DFT results

r²SCAN + spin-orbit coupling gives C10H12N2O6SZn [C2/c] a valence-band spin splitting of 0.00 meV, a valence-band spin-splitting coefficient α of 0.00 eV Å, an energy separation of the spin-split conduction bands of 0.00 meV and a linear spin-splitting coefficient of the conduction band of 0.00 eV Å.
r²SCAN + spin-orbit coupling predicts that monoclinic La2ScAlO6 (lanthanum scandium aluminum oxide) [P21/c] has a valence-band spin splitting of 0.00 meV, a valence-band spin-splitting coefficient α of 0.00 eV Å, an energy separation of the spin-split conduction bands of 0.00 meV and a linear spin-splitting coefficient of the conduction band of 0.00 eV Å.
r²SCAN + spin-orbit coupling predicts that monoclinic C18H13BrO2S [P21] has a valence-band spin splitting of 0.00 meV and an energy separation of the spin-split conduction bands of 0.00 meV.